Calculated properties

Compound	Space group	Theory	Result
tetragonal SrCo2Ga2B	P4/mmm, tetragonal	DFT (r2SCAN)	plasma frequency 3.03 eV; Fermi velocity vF (rms) 4.05 ×10⁵ m/s; λ × ρ0 23.2 ×10⁻¹⁶ Ω m²; minimum unscreened plasma frequency 1.47 eV; maximum plasma frequency 3.56 eV; ρ × λ (best axis) 17.1 ×10⁻¹⁶ Ω m²
tetragonal Sc3Rh2Au	P4/mmm, tetragonal	DFT (r2SCAN)	plasma frequency 5.02 eV; Fermi velocity vF (rms) 6.00 ×10⁵ m/s; λ × ρ0 12.6 ×10⁻¹⁶ Ω m²; minimum unscreened plasma frequency 4.42 eV; maximum plasma frequency 6.05 eV; ρ × λ (best axis) 9.34 ×10⁻¹⁶ Ω m²
orthorhombic Ca2LaRu	Cmcm, orthorhombic	r²SCAN+rVV10	plasma frequency 2.69 eV; Fermi velocity vF (rms) 3.57 ×10⁵ m/s; λ × ρ0 26.5 ×10⁻¹⁶ Ω m²; minimum unscreened plasma frequency 2.40 eV; maximum plasma frequency 2.92 eV; ρ × λ (best axis) 21.4 ×10⁻¹⁶ Ω m²
hexagonal Ti2RhPdAl2	P-6m2, hexagonal	DFT (r2SCAN)	plasma frequency 3.39 eV; Fermi velocity vF (rms) 3.45 ×10⁵ m/s; λ × ρ0 15.7 ×10⁻¹⁶ Ω m²; minimum unscreened plasma frequency 3.25 eV; maximum plasma frequency 3.65 eV; ρ × λ (best axis) 12.6 ×10⁻¹⁶ Ω m²
MgZr2Ag	P4mm	DFT (r2SCAN)	plasma frequency 3.97 eV; Fermi velocity vF (rms) 4.98 ×10⁵ m/s; λ × ρ0 17.5 ×10⁻¹⁶ Ω m²; minimum unscreened plasma frequency 3.93 eV; maximum plasma frequency 4.07 eV; ρ × λ (best axis) 17.0 ×10⁻¹⁶ Ω m²
Zr3Ga5	Cmcm	DFT (r2SCAN)	plasma frequency 3.13 eV; Fermi velocity vF (rms) 4.34 ×10⁵ m/s; λ × ρ0 23.4 ×10⁻¹⁶ Ω m²; minimum unscreened plasma frequency 2.78 eV; maximum plasma frequency 3.55 eV; ρ × λ (best axis) 20.1 ×10⁻¹⁶ Ω m²
Hf2BiAs	P63/mmc	DFT (r2SCAN)	plasma frequency 2.40 eV; Fermi velocity vF (rms) 4.47 ×10⁵ m/s; λ × ρ0 42.5 ×10⁻¹⁶ Ω m²; minimum unscreened plasma frequency 2.19 eV; maximum plasma frequency 2.50 eV; ρ × λ (best axis) 38.7 ×10⁻¹⁶ Ω m²
orthorhombic Ti2Sn	Cmcm, orthorhombic	DFT (r2SCAN)	plasma frequency 2.22 eV; Fermi velocity vF (rms) 2.26 ×10⁵ m/s; λ × ρ0 25.4 ×10⁻¹⁶ Ω m²; minimum unscreened plasma frequency 1.86 eV; maximum plasma frequency 2.48 eV; ρ × λ (best axis) 20.1 ×10⁻¹⁶ Ω m²
orthorhombic LaCu10In	Pmmm, orthorhombic	DFT (r2SCAN)	plasma frequency 4.69 eV; Fermi velocity vF (rms) 5.58 ×10⁵ m/s; λ × ρ0 13.8 ×10⁻¹⁶ Ω m²; minimum unscreened plasma frequency 4.28 eV; maximum plasma frequency 5.41 eV; ρ × λ (best axis) 10.9 ×10⁻¹⁶ Ω m²
orthorhombic Cr3MnB4	Pmm2, orthorhombic	DFT (r2SCAN)	plasma frequency 2.19 eV; Fermi velocity vF (rms) 1.77 ×10⁵ m/s; λ × ρ0 19.8 ×10⁻¹⁶ Ω m²; minimum unscreened plasma frequency 1.61 eV; maximum plasma frequency 2.59 eV; ρ × λ (best axis) 14.5 ×10⁻¹⁶ Ω m²
monoclinic Ca3Zn3Al	C2/m, monoclinic	DFT (r2SCAN)	plasma frequency 3.52 eV; Fermi velocity vF (rms) 4.62 ×10⁵ m/s; λ × ρ0 20.1 ×10⁻¹⁶ Ω m²; minimum unscreened plasma frequency 2.72 eV; maximum plasma frequency 4.65 eV; ρ × λ (best axis) 12.5 ×10⁻¹⁶ Ω m²
orthorhombic La2ScHfPt2	Ibam, orthorhombic	DFT (r2SCAN)	plasma frequency 3.56 eV; Fermi velocity vF (rms) 3.50 ×10⁵ m/s; λ × ρ0 14.8 ×10⁻¹⁶ Ω m²; minimum unscreened plasma frequency 3.19 eV; maximum plasma frequency 4.08 eV; ρ × λ (best axis) 11.9 ×10⁻¹⁶ Ω m²
orthorhombic Ba3Ag2Zn	Pnma, orthorhombic	DFT (r2SCAN)	plasma frequency 1.92 eV; Fermi velocity vF (rms) 2.68 ×10⁵ m/s; λ × ρ0 39.2 ×10⁻¹⁶ Ω m²; minimum unscreened plasma frequency 1.57 eV; maximum plasma frequency 2.43 eV; ρ × λ (best axis) 27.8 ×10⁻¹⁶ Ω m²
YSc2MgAu4	R-3m	DFT (r2SCAN)	plasma frequency 3.73 eV; Fermi velocity vF (rms) 5.01 ×10⁵ m/s; λ × ρ0 19.1 ×10⁻¹⁶ Ω m²; minimum unscreened plasma frequency 3.60 eV; maximum plasma frequency 3.98 eV; ρ × λ (best axis) 17.1 ×10⁻¹⁶ Ω m²
hexagonal Sr2Mo3As3	P-6m2, hexagonal	DFT (r2SCAN)	plasma frequency 1.80 eV; Fermi velocity vF (rms) 4.92 ×10⁵ m/s; λ × ρ0 80.5 ×10⁻¹⁶ Ω m²; minimum unscreened plasma frequency 0.91 eV; maximum plasma frequency 2.83 eV; ρ × λ (best axis) 35.5 ×10⁻¹⁶ Ω m²
rhombohedral EuVF6	R-3, rhombohedral	r²SCAN+U	plasma frequency 0.49 eV; Fermi velocity vF (rms) 0.50 ×10⁵ m/s; λ × ρ0 113 ×10⁻¹⁶ Ω m²; minimum unscreened plasma frequency 0.42 eV; maximum plasma frequency 0.60 eV; ρ × λ (best axis) 81.8 ×10⁻¹⁶ Ω m²
hexagonal Sc2Co3Rh	P6_3/mmc, hexagonal	DFT (r2SCAN)	plasma frequency 2.60 eV; Fermi velocity vF (rms) 2.76 ×10⁵ m/s; λ × ρ0 21.4 ×10⁻¹⁶ Ω m²; minimum unscreened plasma frequency 2.59 eV; maximum plasma frequency 2.62 eV; ρ × λ (best axis) 20.6 ×10⁻¹⁶ Ω m²
triclinic NaRh2(P2O7)2	P-1, triclinic	DFT (r2SCAN)	plasma frequency 0.73 eV; Fermi velocity vF (rms) 0.87 ×10⁵ m/s; λ × ρ0 88.3 ×10⁻¹⁶ Ω m²; minimum unscreened plasma frequency 0.46 eV; maximum plasma frequency 0.95 eV; ρ × λ (best axis) 57.0 ×10⁻¹⁶ Ω m²
tetragonal Ti4WBi2	I4/mcm, tetragonal	DFT (r2SCAN)	plasma frequency 1.30 eV; Fermi velocity vF (rms) 2.01 ×10⁵ m/s; λ × ρ0 64.1 ×10⁻¹⁶ Ω m²; minimum unscreened plasma frequency 1.12 eV; maximum plasma frequency 1.60 eV; ρ × λ (best axis) 45.0 ×10⁻¹⁶ Ω m²
monoclinic Ba5Ag	C2/m, monoclinic	DFT (r2SCAN)	plasma frequency 1.29 eV; Fermi velocity vF (rms) 2.00 ×10⁵ m/s; λ × ρ0 63.1 ×10⁻¹⁶ Ω m²; minimum unscreened plasma frequency 0.71 eV; maximum plasma frequency 1.93 eV; ρ × λ (best axis) 29.6 ×10⁻¹⁶ Ω m²
monoclinic PdAg3Zn6	P2_1/m, monoclinic	DFT (r2SCAN)	plasma frequency 7.21 eV; Fermi velocity vF (rms) 10.8 ×10⁵ m/s; λ × ρ0 10.7 ×10⁻¹⁶ Ω m²; minimum unscreened plasma frequency 6.32 eV; maximum plasma frequency 7.66 eV; ρ × λ (best axis) 9.79 ×10⁻¹⁶ Ω m²
rhombohedral Sc4PdPt2Zn	R-3m, rhombohedral	DFT (r2SCAN)	plasma frequency 4.78 eV; Fermi velocity vF (rms) 5.14 ×10⁵ m/s; λ × ρ0 11.7 ×10⁻¹⁶ Ω m²; minimum unscreened plasma frequency 4.50 eV; maximum plasma frequency 4.92 eV; ρ × λ (best axis) 11.1 ×10⁻¹⁶ Ω m²
orthorhombic AgSb5	Cmmm, orthorhombic	r²SCAN+rVV10	plasma frequency 7.63 eV; Fermi velocity vF (rms) 12.7 ×10⁵ m/s; λ × ρ0 11.6 ×10⁻¹⁶ Ω m²; minimum unscreened plasma frequency 7.40 eV; maximum plasma frequency 7.88 eV; ρ × λ (best axis) 10.9 ×10⁻¹⁶ Ω m²
monoclinic Cu6Se2S	C2/m, monoclinic	DFT (r2SCAN)	plasma frequency 0.77 eV; Fermi velocity vF (rms) 1.81 ×10⁵ m/s; λ × ρ0 167 ×10⁻¹⁶ Ω m²; minimum unscreened plasma frequency 0.39 eV; maximum plasma frequency 1.16 eV; ρ × λ (best axis) 77.4 ×10⁻¹⁶ Ω m²
MgRhCuGa	F-43m	DFT (r2SCAN)	plasma frequency 7.26 eV; Fermi velocity vF (rms) 8.19 ×10⁵ m/s; λ × ρ0 8.03 ×10⁻¹⁶ Ω m²
NiRhPtZn	I-4m2	DFT (r2SCAN)	plasma frequency 5.70 eV; Fermi velocity vF (rms) 5.90 ×10⁵ m/s; λ × ρ0 10.2 ×10⁻¹⁶ Ω m²; minimum unscreened plasma frequency 5.62 eV; maximum plasma frequency 5.86 eV; ρ × λ (best axis) 10.1 ×10⁻¹⁶ Ω m²
orthorhombic Mg3Rh3Ga	Cmmm, orthorhombic	DFT (r2SCAN)	plasma frequency 4.58 eV; Fermi velocity vF (rms) 6.81 ×10⁵ m/s; λ × ρ0 16.9 ×10⁻¹⁶ Ω m²; minimum unscreened plasma frequency 4.40 eV; maximum plasma frequency 4.92 eV; ρ × λ (best axis) 15.2 ×10⁻¹⁶ Ω m²
rhombohedral Ag7BiF12	R-3, rhombohedral	DFT (r2SCAN)	plasma frequency 0.64 eV; Fermi velocity vF (rms) 0.65 ×10⁵ m/s; λ × ρ0 85.7 ×10⁻¹⁶ Ω m²; minimum unscreened plasma frequency 0.41 eV; maximum plasma frequency 0.72 eV; ρ × λ (best axis) 68.0 ×10⁻¹⁶ Ω m²
Y3CuAl3	C2/m	DFT (r2SCAN)	plasma frequency 2.55 eV; Fermi velocity vF (rms) 3.00 ×10⁵ m/s; λ × ρ0 24.5 ×10⁻¹⁶ Ω m²; minimum unscreened plasma frequency 1.85 eV; maximum plasma frequency 3.11 eV; ρ × λ (best axis) 16.8 ×10⁻¹⁶ Ω m²
orthorhombic Pt5ZnAl2	Cmmm, orthorhombic	DFT (r2SCAN)	plasma frequency 3.09 eV; Fermi velocity vF (rms) 6.13 ×10⁵ m/s; λ × ρ0 32.9 ×10⁻¹⁶ Ω m²; minimum unscreened plasma frequency 2.80 eV; maximum plasma frequency 3.61 eV; ρ × λ (best axis) 26.6 ×10⁻¹⁶ Ω m²
orthorhombic TiPt3	Pmmn, orthorhombic	DFT (r2SCAN)	plasma frequency 3.09 eV; Fermi velocity vF (rms) 3.83 ×10⁵ m/s; λ × ρ0 22.0 ×10⁻¹⁶ Ω m²; minimum unscreened plasma frequency 2.87 eV; maximum plasma frequency 3.25 eV; ρ × λ (best axis) 20.6 ×10⁻¹⁶ Ω m²
rhombohedral Pt4Au	R-3m, rhombohedral	DFT (r2SCAN)	plasma frequency 6.61 eV; Fermi velocity vF (rms) 4.04 ×10⁵ m/s; λ × ρ0 5.57 ×10⁻¹⁶ Ω m²; minimum unscreened plasma frequency 5.30 eV; maximum plasma frequency 7.17 eV; ρ × λ (best axis) 4.66 ×10⁻¹⁶ Ω m²